Simulation summary

| Compound | Symmetry | Functional | Result |
|---|---|---|---|
| AgZn2AlTe4 | I-42m | r2SCAN+rVV10 | energy above hull 5 meV/atom; cohesive energy 3.00 eV/atom; density 5.52 g/cm³; formation energy with spin-orbit coupling -0.451 eV/atom |
| C6H4F2O | P2_12_12_1 | r2SCAN+rVV10 | energy above hull 293 meV/atom; cohesive energy 5.13 eV/atom; density 1.72 g/cm³ |
| Rb2ReClF5 | I4mm | r²SCAN | energy above hull 40 meV/atom; cohesive energy 4.19 eV/atom; density 4.50 g/cm³; formation energy with spin-orbit coupling -2.541 eV/atom |
| BaYAuTe3 | C2/m | r2SCAN+rVV10 | energy above hull 89 meV/atom; cohesive energy 4.35 eV/atom; density 6.85 g/cm³; formation energy with spin-orbit coupling -1.350 eV/atom |
| AgCrO4 | P21/c | r²SCAN | energy above hull 92 meV/atom; cohesive energy 4.13 eV/atom; density 4.43 g/cm³ |
| K2AgLaCl6 | P2_1/c | r2SCAN+rVV10 | energy above hull 60 meV/atom; cohesive energy 3.88 eV/atom; density 3.13 g/cm³ |
| C6H8ClNO | P2_1/c | r2SCAN+rVV10 | energy above hull 200 meV/atom; cohesive energy 4.62 eV/atom; density 1.50 g/cm³ |
| Tl2Ti(BO3)2 | R-3m | r2SCAN+rVV10 | energy above hull 13 meV/atom; cohesive energy 5.93 eV/atom; density 6.59 g/cm³; formation energy with spin-orbit coupling -2.323 eV/atom |
| Sr4SiAt4 | C2/m | r2SCAN+rVV10 | energy above hull 0.0 meV/atom; density 5.35 g/cm³; formation energy with spin-orbit coupling -1.234 eV/atom |
| C5H4N2O5Pb | P2_1/c | r2SCAN+rVV10 | energy above hull 95 meV/atom; cohesive energy 5.16 eV/atom; density 3.71 g/cm³; formation energy with spin-orbit coupling -0.739 eV/atom |
| Gd3(BO3)S3 | P-1 | r²SCAN | energy above hull 0.0 meV/atom; cohesive energy 6.40 eV/atom; density 6.14 g/cm³ |
| Bi2CuPtO6 | P2_1/c | r2SCAN+U | energy above hull 71 meV/atom; density 9.85 g/cm³; formation energy with spin-orbit coupling -0.963 eV/atom |